DFT results

B1 Sb1 [R-3m] by MACE-MPA-0 (machine-learned potential) -> unit-cell volume (hexagonal axes, 12 atoms) 226.6 Å³, volume per atom 18.88 Å³
Ca1 Co2 O6 [P-31m] by r²SCAN -> unit-cell volume 100.7 Å³, number of atoms in the cell 9, volume per atom 11.19 Å³
Al1 Au2 Mn1 [P4/mmm] by r²SCAN -> unit-cell volume 64.48 Å³, number of atoms in the cell 4
Mn1 O3 Zr1 [R-3] by HSE -> unit-cell volume (hexagonal axes, Z = 6) 368.1 Å³
B1 Ca1 N3 Sr2 [P4/mmm] by r²SCAN -> unit-cell volume 116.3 Å³, number of atoms in the cell 7, volume per atom 16.61 Å³
Ru1 Sb1 Sc1 [F-43m] by GGA-PBEsol -> unit-cell volume (12 atoms) 243.4 Å³, volume per atom 20.28 Å³
antiperovskite Mn3ZnC by GGA-PBE -> unit-cell volume 57.75 Å³, number of atoms in the cell 5
Co1 Cu4 Sr1 [P-6m2] by GAM -> unit-cell volume (Z = 1) 101.2 Å³
Ho1 Pt3 [Pm-3m] by LAK -> unit-cell volume (Z = 1) 71.20 Å³, volume per atom 17.80 Å³
Ag1 Al2 Au1 Sc2 [P3] by GGA-PBEsol -> unit-cell volume 325.9 Å³, number of formula units Z 3
Ba1 Ni1 S4 Sr2 [C2/c] by r²SCAN (remark: not the ground state) -> unit-cell volume (32 atoms) 838.8 Å³
Cr1 Mo2 Sc1 [P2/m] by LDA -> unit-cell volume 59.02 Å³, number of formula units Z 1
C16 Al2Cu by r²SCAN -> unit-cell volume 172.8 Å³, number of atoms in the cell 12
Cd1 Ge1 Li2 Se2 Te2 [Ama2] by GGA-PBEsol -> unit-cell volume (32 atoms) 880.1 Å³, volume per atom 27.50 Å³
B3 N4 Sc1 [Pmm2] by PBE+D3(BJ) -> unit-cell volume (8 atoms) 84.98 Å³
α-BeCl2 by PET-MAD-S 1.6+D3(BJ) (machine-learned potential) -> unit-cell volume 259.0 Å³, number of formula units Z 4